First-principles data

* monoclinic SnWMoS6 (space group Cm), uniaxial [010] strain of +2%, laterally clamped: rVV10 lowest optical phonon at the zone centre (negative if imaginary) 36.23 cm⁻¹
* orthorhombic Mo3Cr (space group Immm): GGA-PBEsol lowest optical phonon at the zone centre (negative if imaginary) 143.7 cm⁻¹
* trigonal GaAl5As5Sb (space group P3m1): r²SCAN lowest optical phonon at the zone centre (negative if imaginary) 43.08 cm⁻¹, mean lattice thermal conductivity at 300 K 36.16 W/(m K), lattice thermal conductivity across the c axis at 300 K 43.71 W/(m K), mean lattice thermal conductivity at 300 K with a single isotope of each element 36.53 W/(m K)
* rhombohedral Sr3In4O9 (space group R3): SevenNet-0 (machine-learned potential) lowest optical phonon at the zone centre (negative if imaginary) 76.81 cm⁻¹
* InGaPSb (space group P3m1), -2% biaxial strain in the (0001) plane: r²SCAN lowest optical phonon at the zone centre (negative if imaginary) 33.46 cm⁻¹
* cubic MnFeSn2 (space group Fm-3m): HSE12s lowest optical phonon at the zone centre (negative if imaginary) 62.69 cm⁻¹
* NaZr2BiTe2 (space group R-3m): GGA-PBEsol lowest optical phonon at the zone centre (negative if imaginary) 72.34 cm⁻¹
* trigonal Ti3Ni2Cu (space group P-3m1): MACE-MPA-0 (machine-learned potential) lowest optical phonon at the zone centre (negative if imaginary) 91.57 cm⁻¹
* monoclinic Ba2Nb3O8 (space group C2/m): PET-OMat-S (machine-learned potential) lowest optical phonon at the zone centre (negative if imaginary) -82.50 cm⁻¹
* trigonal Sc2GaAlN4 (space group P3m1): SevenNet-l3i5 (machine-learned potential) lowest optical phonon at the zone centre (negative if imaginary) 88.16 cm⁻¹
* tetragonal CaZn4S5 (space group I-4m2): GGA-PBEsol lowest optical phonon at the zone centre (negative if imaginary) 28.61 cm⁻¹, mean electronic relative permittivity 5.670, long-wavelength refractive index (mean over directions) 2.381, birefringence (extraordinary less ordinary index) -0.013
* tetragonal Rb2CaMgAs2 (space group P-4m2): GGA-PBEsol lowest optical phonon at the zone centre (negative if imaginary) 62.91 cm⁻¹
* monoclinic Al3W2Mo (space group P2/m): PET-OMat-S (machine-learned potential) lowest optical phonon at the zone centre (negative if imaginary) 77.89 cm⁻¹
* hexagonal SrPt3Ga2 (space group P6/mmm): GGA-PBEsol lowest optical phonon at the zone centre (negative if imaginary) 48.69 cm⁻¹
* triclinic SnGe3O4 (space group P1), +2.25% biaxial strain parallel to (001), zero out-of-plane strain: r2SCAN+rVV10 lowest optical phonon at the zone centre (negative if imaginary) 92.73 cm⁻¹
* tetragonal Zr2PdSb3 (space group P-4m2), +3% biaxial strain parallel to (001), zero out-of-plane strain: PET-OMat-S (machine-learned potential) lowest optical phonon at the zone centre (negative if imaginary) 61.27 cm⁻¹
* trigonal Ge6SiC (space group P3m1), (0001) biaxial strain, ε = +0.75%: GGA-PBEsol lowest optical phonon at the zone centre (negative if imaginary) 50.75 cm⁻¹
* Y3Cd2Ag (space group P4/mmm): HSE06 lowest optical phonon at the zone centre (negative if imaginary) 69.12 cm⁻¹
* cubic BAs (space group F-43m), -1% biaxial strain in the (110) plane: GFN1-xTB (tight binding) lowest optical phonon at the zone centre (negative if imaginary) 711.2 cm⁻¹
* Mn3Si (space group Pm-3n): PET-OMat-S (machine-learned potential) lowest optical phonon at the zone centre (negative if imaginary) 174.0 cm⁻¹
* tetragonal SrLi2SiTe4 (space group I-42m), (001) biaxial strain, ε = +1.6%: GGA-PBEsol lowest optical phonon at the zone centre (negative if imaginary) 47.41 cm⁻¹
* CaVZnF6 (space group P312), +3.6% biaxial strain in the (0001) plane: MACE-MPA-0 (machine-learned potential) lowest optical phonon at the zone centre (negative if imaginary) 113.2 cm⁻¹
* hexagonal SrAuGe (space group P-6m2): HSE06 lowest optical phonon at the zone centre (negative if imaginary) 96.57 cm⁻¹
* YRhTe (space group F-43m): r²SCAN lowest optical phonon at the zone centre (negative if imaginary) 136.0 cm⁻¹, mean lattice thermal conductivity at 300 K 6.991 W/(m K), mean lattice thermal conductivity at 300 K with a single isotope of each element 7.101 W/(m K)
* Mg2HfO4 (space group Fd-3m): r²SCAN lowest optical phonon at the zone centre (negative if imaginary) 125.8 cm⁻¹, mean lattice thermal conductivity at 300 K 19.47 W/(m K), mean lattice thermal conductivity at 300 K with a single isotope of each element 19.76 W/(m K)
* hexagonal ZrMoSe4 (space group P-6m2): GFN1-xTB (tight binding) (remark: doubtful: it relaxed to a cell whose proportions differ from the given one's by over 8%) lowest optical phonon at the zone centre (negative if imaginary) 10.89 cm⁻¹
* monoclinic RuRe3 (space group P21/m): PET-OMat-S (machine-learned potential) lowest optical phonon at the zone centre (negative if imaginary) 80.84 cm⁻¹
* tetragonal Sr3Pb5O8 (space group I4mm): SevenNet-l3i5 (machine-learned potential) lowest optical phonon at the zone centre (negative if imaginary) 31.87 cm⁻¹
* Mn2C (space group I4/mcm), on the lattice of Mn2B: HSE06 (remark: doubtful) lowest optical phonon at the zone centre (negative if imaginary) -358.4 cm⁻¹
* orthorhombic vanadium phosphide (space group Cmcm): HSE06 lowest optical phonon at the zone centre (negative if imaginary) 159.4 cm⁻¹
* tetragonal Zr3Ti2Zn (space group P4/mmm): GGA-PBEsol lowest optical phonon at the zone centre (negative if imaginary) 75.93 cm⁻¹
* FeB (space group P-6m2): r²SCAN lowest optical phonon at the zone centre (negative if imaginary) 569.1 cm⁻¹